Rb2CaCl2I2 [I4/mmm] by LDA => volume of the unit cell (Z = 2) 483.3 Å³